First-principles data

When IrCoSr2O6 (P-1, #2) is calculated with r2SCAN+U, the volume of the conventional unit cell is 251.8 Å³, the number of formula units Z is 2 and the volume per atom is 12.59 Å³.
When MgBaSe2 (Cmcm, #63) is calculated with r2SCAN+rVV10, the conventional cell volume (Z = 4) is 469.8 Å³ and the volume per atom is 29.36 Å³.
When IrPtO4 (Cmmm, #65) is calculated with PBEsol, the volume of the conventional unit cell is 128.3 Å³ and the number of formula units Z is 2.
We ran r2SCAN on MoSr3Se6 (P21/c, #14) and found that its unit cell volume (20 atoms) is 568.6 Å³ and its volume per atom is 28.43 Å³.
We ran r2SCAN+rVV10 on PdTiSi (P-6m2, #187) and found that its conventional cell volume is 43.57 Å³, its number of atoms in the cell is 3 and its volume per atom is 14.52 Å³.
When Hf2Pt2GaBi (I-42d) is calculated with r2SCAN, the unit cell volume (Z = 4) is 504.9 Å³.
We ran LDA on YLi2NaAs2 (P-3m1, #164) and found that its unit cell volume (6 atoms) is 107.3 Å³.
We ran r2SCAN on LaSrC4 (Imma, #74) and found that its unit cell volume (24 atoms) is 427.7 Å³ and its volume per atom is 17.82 Å³.
When AgInSeTe (I212121) is calculated with PBE, the unit cell volume is 510.9 Å³ and the number of formula units Z is 4.
When Co2PtMn (Pmmm) is calculated with LDA (remark: not the ground state; doubtful: the cells may be in different spin or electronic states, so their differences needn't come from the stated change), the cell volume V is 44.49 Å³ and the number of atoms in the cell is 4.
We ran LDA on V2GeO (R3m, #160) and found that its unit cell volume (hexagonal axes) is 131.8 Å³ and its number of formula units Z is 3.
When ordered Hf0.5Zr0.5WO4 (P2/m, #10) is calculated with PBEsol, the volume of the conventional unit cell is 142.9 Å³ and the number of atoms in the cell is 12.
We ran r2SCAN on CoLi3H6 (C2/m, #12) and found that its unit cell volume is 141.6 Å³, its number of atoms in the cell is 20 and its volume per atom is 7.080 Å³.
When 2H-WS2 (P63/mmc) is calculated with MACE-MPA-0+D3(BJ) (machine-learned potential), the unit cell volume is 107.6 Å³ and the number of formula units Z is 2.
We ran CHGNet 0.3.0+D3(BJ) (machine-learned potential) on B1 lithium chloride and found that its unit cell volume is 128.4 Å³ and its number of atoms in the cell is 8.
When ordered PtS0.5Se0.75Te0.75 (P3m1, #156) is calculated with PBE+D3(BJ) (remark: doubtful: it relaxed to a cell whose proportions differ from the given one's by over 8%), the volume of the conventional unit cell is 245.9 Å³, the number of atoms in the cell is 12 and the volume per atom is 20.49 Å³.
We ran r2SCAN on TlCs2PO4 (Imm2, #44) and found that its cell volume is 343.2 Å³, its number of formula units Z is 2 and its volume per atom is 21.45 Å³.
We ran r2SCAN on Ca2Si3 (Immm) and found that its unit-cell volume is 208.8 Å³, its number of formula units Z is 2 and its volume per atom is 20.88 Å³.
When CCl3F3Pb (C2/m, #12) is calculated with PET-MAD-S 1.6+D3(BJ) (machine-learned potential), the cell volume V (Z = 4) is 764.3 Å³.
We ran PET-OMAD-S (machine-learned potential) on AuMg3N (Pm-3m, #221) and found that its unit-cell volume is 75.84 Å³ and its number of atoms in the cell is 5.
When TiScSi (P4/nmm, #129) is calculated with r2SCAN, the volume of the unit cell is 109.3 Å³ and the number of atoms in the cell is 6.
When InCa2S3 (P-3m1, #164) is calculated with r2SCAN+rVV10, the unit cell volume (6 atoms) is 137.1 Å³.
We ran r2SCAN on Dy5BS4 (I4/m, #87) and found that its unit cell volume (20 atoms) is 415.0 Å³ and its volume per atom is 20.75 Å³.
We ran PBEsol on Pb4SnSTe4 (I4mm) and found that its conventional cell volume is 629.9 Å³ and its number of atoms in the cell is 20.